First-principles data

rhombohedral KBa2SrTi2Ta2O12 (space group R-3m) by G0W0 from r2SCAN → Fermi-level band narrowing in r2SCAN-based single-shot GW 8 %, occupied bandwidth from G₀W₀ on top of r²SCAN 0.34 eV, Fermi-level renormalisation factor Z from single-shot GW on r²SCAN 0.56
orthorhombic Ba4Bi3O11 (space group Amm2) by G0W0 from r2SCAN → Fermi-level band narrowing in r2SCAN-based single-shot GW -18 %, occupied bandwidth from G₀W₀ on top of r²SCAN 0.64 eV, Fermi-level renormalisation factor Z from single-shot GW on r²SCAN 0.56
monoclinic titanium tritelluride (space group P21/m) by G0W0 from r2SCAN → Fermi-level band narrowing in r2SCAN-based single-shot GW -9 %, occupied bandwidth from G₀W₀ on top of r²SCAN 6.28 eV, Fermi-level renormalisation factor Z from single-shot GW on r²SCAN 0.678